Calculated properties

the gadolinium iridium boride GdIr<sub>3</sub>B<sub>2</sub> (space group P6/mmm) was studied in DFT-r2SCAN, where its signed distance to the hull of all other phases (positive above) equals 9 meV/atom.
the sodium yttrium osmium hydride NaYOsH<sub>6</sub> (space group F-43m) (under 12 GPa) was studied in HSE06+BSE, where its BSE refractive index at 589 nm equals 2.477.
the cesium sodium chromium oxide Cs<sub>3</sub>NaCr<sub>2</sub>O<sub>8</sub> (space group P-3m1) was studied in DFT-HSE06, where its theoretical direct gap E<sub>g</sub>^dir equals 4.49 eV and its theoretical band gap including spin-orbit coupling equals 4.49 eV.
N-type conduction in Rb<sub>2</sub>SiAs<sub>2</sub> (space group Ibam) was studied in r²SCAN + SOC, where its maximum power factor divided by relaxation time at 300 K with a Seebeck coefficient magnitude of at least 100 μV/K equals 14 ×10¹⁰ W/(m K² s).
Y<sub>8</sub>CS<sub>3</sub> (space group R-3m) was studied in r²SCAN+rVV10, where its mean atomic volume equals 25 Å^3/atom.
Within DFT-r2SCAN, the scandium indium phosphide Sc<sub>3</sub>InP (space group Pm-3m) is found to have a perceptual lightness L* of 81, a redness (a*) of -5, a CIELAB b* of 15 and a C* value in CIELAB color space of 16.
Ni2In-type CaF2 (space group P63/mmc) was studied in r²SCAN shifted to the HSE06 gap, where its threshold energy for direct absorption of 1 per micrometer equals 8.87 eV, its theoretical energy difference ΔE (absorption onset minus band gap) equals 0.55 eV, its threshold energy for direct absorption of 10 per micrometer equals 9.60 eV, its direct optical absorption coefficient α at λ = 589 nm equals 0.00 per μm and its limiting efficiency of a 0.5-micrometre-thick solar cell based on the direct absorption spectrum equals 0.0 %.
Within DFT-r2SCAN, intermetallic Sc<sub>6</sub>Pt<sub>5</sub>Zn (space group Immm) is found to have a theoretical bandgap energy of 0.0 eV.
Within r²SCAN+rVV10, AuCH<sub>5</sub>SBr<sub>3</sub> (space group P1) is found to have a d<sub>NN</sub>(C–H) of 1.09 Å, a d<sub>NN</sub>(H–S) of 1.36 Å, a d<sub>NN</sub>(H–Br) of 2.26 Å and a d<sub>NN</sub>(Au–Br) of 2.45 Å.
Within r²SCAN+U, the strontium rhodium plutonium oxide Sr<sub>2</sub>RhPuO<sub>6</sub> (space group P2<sub>1</sub>/c) is found to have a volume magnetization μ<sub>0M</sub> of 0.26 T.
A K-site vacancy (V<sub>K</sub>) in potassium bismuth copper sulfide KBi<sub>2</sub>CuS<sub>4</sub> (space group Cmc2<sub>1</sub>) (under the most favorable growth conditions for the defect) was studied in r²SCAN with HSE06 band edges (remark: further charges may be stable), where its energy of defect formation with the Fermi level at the gap centre equals 0.67 eV.
the sodium lithium neptunium bromide NaLi<sub>2</sub>NpBr<sub>8</sub> (space group P-1) was studied in r²SCAN+rVV10, where its VB1–VB2 splitting in the spin channel of the VBM equals 0.00 eV.